Simulation summary

When Ba4FeNiO8 in Pc (+0.75% biaxial strain in the (001) plane) is calculated with CHGNet 0.3.0 (machine-learned potential), the average volume per atom is 17.8 A^3/atom.

We ran LDA on CsCl-type LiHg in Pm3̄m, no. 221 and found that its density of states N(E) averaged over approximately EF ± 0.2 eV is 0.295 states/eV per atom and its average vF is 11.85 10⁵ m/s.

When wurtzite BeO in P63mc is calculated with PET-OMAD-S (machine-learned potential) (remark: without LO-TO splitting), the highest optical phonon frequency at Γ is 862 cm^-1. In the lab, it shows a highest zone-centre phonon of 1097 cm⁻¹ (bromellite, Raman).

When the (110) surface of AlN in F-43m (6.2 Å film) is calculated with HSE06@PBE, the surface ionisation energy is 6.70 eV. Experimentally, AlN (P63mc) has a surface ionisation energy of 9.5 eV (air-exposed epitaxial film, unchanged after sputter and anneal, synchrotron ARUPS).

We ran an optimally tuned hybrid (PBE-based) on barium iodide in R3m, no. 160 and found that its tuned amount of Fock exchange in the short range is 49.2 % and its spread Ω of the Wannier function used in the optimal tuning is 2.60 Å².

When SiB₃N₃H₄ in C2, no. 5 is calculated with the Bethe-Salpeter equation (on r2SCAN's bands), the S1 exciton binding energy (BSE) is 1.143 eV, the energy separation from S1 to the first bright excitonic state is 0.000 meV, the energy of the first non-dark singlet exciton relative to the lowest singlet is 0.000 meV, the total oscillator strength of the lowest bright exciton is 6.05 per nm³, the f_osc (first bright exciton, optimal polarization) is 18.1 per nm³ and the ΔEST is 105.2 meV.

We ran HSE06 on iron(III) oxide in P3̄1c, no. 163 and found that its computed direct band gap is 3.12 eV and its ρ is 5.26 g/cm3. Measurements on Fe2O3 (corundum, R-3c) find a smallest direct gap of 2.58 eV (photoelectrochemical spectral response). Measurements on Fe2O3 (hematite, R-3c) find a density of 5.2 g/cm³ (298 K).

We ran PBE on KMnSn in P4/nmm, no. 129 and found that its ρ is 3.85 g/cm3, its energy relative to competing phases is 290 meV/atom, its cohesive energy of the solid is 2.56 eV per atom and its density of states at the Fermi energy is 0.35 per eV per atom.